Formula  Space group  Method  Spin moment of Eu [μB]  Spin moment of Fe [μB]
europium iron oxide Eu3Fe5O12  No. 230  PBE+D3  6.12  3.23